PET-OMat-S (machine-learned potential) gives LiHgI3 (C2/m) a polycrystalline shear modulus in the Voigt-Reuss-Hill approximation of 4.99 GPa, a polycrystalline Young's modulus (Hill) of 13.07 GPa, a frequency of the highest optical mode at Γ in the computed cell of 186.0 cm^-1, a VRH Poisson's ratio of 0.310, a polycrystalline longitudinal sound velocity of 1.870 km/s and a S-wave velocity of the polycrystalline material of 0.981 km/s.
r²SCAN+rVV10 with HSE06 band edges predicts that ScAlCO(01-12) with a MgAg(100) overlayer (remark: this method failed a lab check: a barrier's change between two metals on one substrate) has an n-type Schottky barrier of 0.23 eV and a p-type Schottky barrier of 0.94 eV.
a fit to the RPA's screening (on r²SCAN's bands) gives Ge$_3$P$_4$ (I-42m) a screening wave vector of 1.25 Å⁻¹.
r²SCAN with HSE06 band edges gives Sm at the Cu position in Cu$_3$Ga$_3$Se$_8$Si (P-4) (1a site (0, 0, 0), most favorable growth conditions for the defect) (remark: further charges may be stable) a midgap formation energy of 2.85 eV.
GGA-PBEsol gives ordered Al$_{0.5}$In$_{0.5}$O (I4mm) (uniaxially strained by -2% along [110]) a lowest zone-center optical phonon frequency (negative if imaginary) of 196.8 cm^-1, an average high-frequency dielectric constant of 4.920 and a static refractive index n(0) averaged over directions of 2.218.
r²SCAN predicts that Fe$_5$Ir$_6$Rh (Cmmm) has a volume per atom of 13.4 A^3/atom.
r²SCAN+rVV10 gives BrIK (C2/m) a volume per atom of 39.8 A^3/atom.
r²SCAN predicts that GaPdYb (Pnma) has a ρλ product along the least favorable axis of 25.2 ×10⁻¹⁶ Ω m².
r²SCAN gives Al$_2$AsIn$_3$N$_4$ (Imm2) ((001) biaxial strain, ε = -0.8%) a density of states N(E) averaged over approximately E$_F$ ± 0.2 eV of 0.079 states/eV per atom, a strain energy of 1.069 meV/atom and a ⟨σ$_∥$⟩ (tension positive) of -1.282 GPa.
r²SCAN gives Al$_2$Fe (Cmcm) an average iron spin moment with its induced spin polarisation included of 1.63 Bohr magnetons.
r²SCAN+U gives Mn$_3$O$_8$Sr$_2$Y (P4/mmm) an electric field gradient V$_{zz}$ at Sr of 4.53 ×10²¹ V/m², an electric field gradient asymmetry η at the strontium nucleus of 0.00, an absolute value of eQV_zz/h at the strontium nucleus of 33.4 MHz, a highest zero-field quadrupole resonance frequency of the Sr nuclei of 5.57 MHz, an electric field gradient V$_{zz}$ at Y of -1.60 ×10²¹ V/m² and an electric field gradient asymmetry η at the yttrium nucleus of 0.00.
PBEsol+DMFT at 600 K with a fixed double counting, paramagnetic gives Sc4Fe2NiBe (R-3m) (double counting: fixed, bands: pbesol, kelvin: 600) a PM-state E$_{gap}$ (DMFT) of 0.0 eV, a m*/m$_{DFT}$ from DMFT of 1.42, a Sommerfeld coefficient γ per formula unit from DMFT of 27.8 mJ/(mol K²), a maximum single-axis long-lived local moment of the paramagnetic phase from DMFT of 0.55 Bohr magnetons and a largest equal-time local moment along one axis in DMFT of 1.85 Bohr magnetons.
r²SCAN gives CuPt-ordered Ga2AsP (R3m) a piezoelectric stress coefficient e$_{33}$ maximized over crystal orientation of 0.23 C/m², a largest longitudinal piezoelectric charge coefficient of 1.7 pC/N, a maximum piezoelectric strain constant in shear of 3.0 pC/N, a magnitude of the hydrostatic piezoelectric coefficient d$_h$ of 0.1 pC/N, a highest longitudinal piezoelectric coefficient g of 15.8 mV m/N and a (k_t²)_max of 0.3 %.
r²SCAN predicts that Ag$_4$Zn (R-3m) has a real part of the dielectric function at 633 nm of -20 and an Im(ε) at 633 nm of 5.8.
r²SCAN+U predicts that Sr2MnZrO6 (Fm-3m) has an electron effective mass of 0.55 mₑ.
r²SCAN predicts that K$_2$NpO$_{12}$W$_3$ (R-3m) has a total magnetic moment per atom of 0.00 Bohr magnetons per atom.
HSE06 + SOC gives electrons in SSe$_2$ (P1) a thermoelectric power (TEP) at 600 K with doping of 1e+18 per cubic centimetre of -566 uV/K, a thermoelectric power (TEP) at 600 K with doping of 1e+19 per cubic centimetre of -369 uV/K, a thermoelectric power (TEP) at 600 K with doping of 1e+20 per cubic centimetre of -183 uV/K and a thermoelectric power (TEP) at 600 K with doping of 1e+21 per cubic centimetre of -58 uV/K.
r²SCAN with HSE06 band edges predicts that As vacancy in Cu3AsS4 (Pmn21) (in the growth that favours it most) (remark: further charges may be stable) has a midgap formation energy of 1.50 eV.
PET-OMat-S (machine-learned potential) predicts that IrNbNiPt (Pmmm) has a bulk modulus B of 251 GPa.
r²SCAN predicts that BiZnInF6 (P312) has an energy above hull (E$_{hull}$) of 178 meV/atom, an E$_{coh}$ per atom of 3.59 eV atom⁻¹, a ρ of 5.03 g cm⁻³ and a formation energy per atom including spin-orbit coupling of -2.252 eV atom⁻¹.
r²SCAN+rVV10 gives melt-quenched amorphous Se$_{0.57}$Ge$_{0.2}$Si$_{0.16}$Sb$_{0.07}$ (remark: a learned potential made the glass) a mass density of 4.20 g cm⁻³.
GGA-PBEsol predicts that NbNi2Cu (P4/mmm) (on the lattice of NbIr2Cu) has a lowest zone-center optical phonon frequency (negative if imaginary) of 91.07 cm^-1.
HSE06 gives a random alloy of CuAl(Te$_{0.25}$Se$_{0.75}$)$_2$ (I-42d) a computed E$_g$ of 2.12 eV.
r²SCAN predicts that Mg$_3$RhY$_4$ (P4/mmm) has an Y 4d partial density of states at the Fermi level per eV per Y atom of 1.06 and a Rh 4d partial density of states at the Fermi level per eV per Rh atom of 0.40.